Simulation summary

compound & symmetry & functional & result \\
\hline
Cd2HgSe2S & Cm, #8 & r2SCAN & unit cell volume (Z = 4) 669.5 Å³ \\
MnAl2 & I41/amd & r2SCAN & unit cell volume (Z = 8) 339.1 Å³; volume per atom 14.13 Å³ \\
Zr36Au17C17PS & Cm & r2SCAN & unit cell volume 2462 Å³; number of formula units Z 2 \\
CaAc2CoO6 & P21/c, #14 & r2SCAN+U & unit cell volume (Z = 2) 266.6 Å³; volume per atom 13.33 Å³ \\
InBPSb & R3m & PET-OMAD-S (machine-learned potential) & unit cell volume (hexagonal axes) 257.3 Å³; number of formula units Z 3 \\
TaMn4Os & F-43m, #216 & MS0 & unit cell volume 285.9 Å³; number of atoms in the cell 24 \\
LaYTi2Se6 & Fm-3m & RPBE & unit cell volume (40 atoms) 995.7 Å³; volume per atom 24.89 Å³ \\
YTiRu2 & P4/mmm, #123 & HSE12s & unit cell volume 66.30 Å³; number of atoms in the cell 4 \\
CsTaWN4 & I-4, #82 & r2SCAN+rVV10 & unit cell volume 324.7 Å³; number of atoms in the cell 14; volume per atom 23.19 Å³ \\
Li2FeScO4 & Imma, #74 & r2SCAN+U & unit cell volume 308.8 Å³; number of formula units Z 4 \\
Bi2Pd & Fm-3m & revTPSS & unit cell volume 307.8 Å³; number of formula units Z 4 \\
LiSr2PdH6 & P4/mmm, #123 & r2SCAN & unit cell volume (Z = 1) 112.7 Å³; volume per atom 11.27 Å³ \\